Formula, Symmetry, Case, Theory, Calculated band gap [eV], experimental value
sodium hexachlorohafnate (Na2HfCl6), "R-3, rhombohedral", -, r2SCAN+rVV10, 4.59, -
La4Y4SnGe3O2, Amm2, -, DFT (r2SCAN), 0.00, -
MgSnSi2O7, C2, on the lattice of MgTiSi2O7, hybrid DFT (HSE06), 5.93, -
BaAl2ZrO6, "R32, rhombohedral", -, QSGW, 5.85, -
NbV2Ga3F18, P-1, -, hybrid DFT (HSE06), 1.06, -
RbLiPuCl6, P-31c, -, hybrid DFT (HSE06), 2.91, -
LaCdB5O10, "P2_1/c, monoclinic", -, hybrid DFT (HSE06), 6.48, -
BaScO2F, "P4/mmm, tetragonal", -, hybrid DFT (HSE06), 4.84, -
boron arsenide (BAs), "R-3m, rhombohedral", in the unit cell of BP, hybrid DFT (HSE06), 1.03, "unstrained BAs (zincblende, F-43m): band gap = 1.82 eV"
RbNa2(CO3)2, C2/m, -, hybrid DFT (HSE06), 0.00, -
Ag2SbSiTe4, "Fmm2, orthorhombic", -, r2SCAN+rVV10, 0.00, -
pseudobrookite-type aluminum titanate, -, "(100) biaxial strain, ε = +1.5%", DFT (r2SCAN), 3.53, -
MgSc2Ir, P4/mmm, -, mBEEF, 0.00, -
SrGeVO5, "C2/c, monoclinic", -, r2SCAN+U, 0.85, -
Sc3Sb2Se, "Immm, orthorhombic", uniaxial [100] strain of -3.6%, MGGAC, 0.00, -
Cr2Rh3, "I4/mmm, tetragonal", -, HISS, 0.00, -
Ti2W2C3, "Imm2, orthorhombic", -, hybrid DFT (HSE06), 0.00, -
cubic potassium hexachlorostannate, -, "(001) biaxial strain, ε = +2%", GLLB-SC, 4.65, -
SrSnVF6, "P-31c, trigonal", -, r2SCAN+U, 1.48, -
Mg5CdTe3Se3, "Pmm2, orthorhombic", -, PBEsol+D3(BJ), 0.00, -
C14H12BrClOS, P1, -, r2SCAN+rVV10, 3.62, -
Re3N4, I-43d, -, DFT (r2SCAN), 0.00, -
Tl2GaTiBr6, "P-1, triclinic", -, hybrid DFT (HSE06), 2.41, -
Ba2Ag2HfS5, "P-1, triclinic", -, DFT (PBEsol), 0.21, -
Ta4GeC2As, "P-6m2, hexagonal", -, DFT (r2SCAN), 0.00, -
C8H16CaO9P2, "C2/c, monoclinic", -, r2SCAN+rVV10, 4.37, -
Ta2O3Cl3, "Cmmm, orthorhombic", -, hybrid DFT (HSE06), 0.77, -
Ba2CuHfPO3, "P4/nmm, tetragonal", -, hybrid DFT (HSE06), 0.37, -
ZnN6O14, Fdd2, -, hybrid DFT (HSE06), 3.10, -
AgNiF3, R-3c, -, hybrid DFT (HSE06), 3.99, -
BiVO4, Cmcm, -, DFT (r2SCAN), 2.36, -
InCrSbF6, "P1, triclinic", -, hybrid DFT (HSE06), 3.34, -